{"formula": "rhombohedral C3 Hf2 Ta2(112̄0)", "sg": "R3m", "case": "8.0 Å slab", "xc": "BEEF-vdW", "WF [eV]": 3.74}
{"formula": "hexagonal Bi5 La3 Mg1(101̄1)", "sg": "P6₃/mcm", "case": "a half-occupied layer of LaBi termination above Bi", "xc": "r2SCAN+rVV10", "WF [eV]": 3.88}
{"formula": "BaCuSi", "sg": "P213", "case": "(110) surface", "xc": "r2SCAN+rVV10", "WF [eV]": 2.11}
{"formula": "tetragonal As1 Cu3 Se4(001)", "sg": "I4̄2m", "case": "a half-occupied layer of Cu termination above 2 Se", "xc": "r2SCAN", "WF [eV]": 4.93}
{"formula": "hexagonal B4 Ta1 Zr1(101̄3)", "sg": "P6/mmm", "xc": "r2SCAN", "WF [eV]": 4.06}
{"formula": "La5SbTe4", "sg": "I4/m", "case": "(310) surface", "xc": "r2SCAN+rVV10", "WF [eV]": 2.89}
{"formula": "tetragonal Ga1 Ir2 Si1 Sr1(001)", "sg": "P4/nmm", "case": "Sr termination above Ir", "xc": "r2SCAN", "WF [eV]": 2.24}
{"formula": "Fe3Co4Ge2", "sg": "P-3m1", "case": "(11-20) surface", "xc": "r2SCAN", "WF [eV]": 4.75}